{"formula": "Pt₃V", "sg": "No. 194", "xc": "TM", "remark": "other calculations of this phase find no net moment", "total spin moment [μB per formula unit]": 1.02}